At the GGA-PBEsol level, TlSrI3 (space group Cmcm) shows a unit-cell volume of 823.6 Å³, a number of atoms in the cell of 20 and a volume per atom of 41.18 Å³.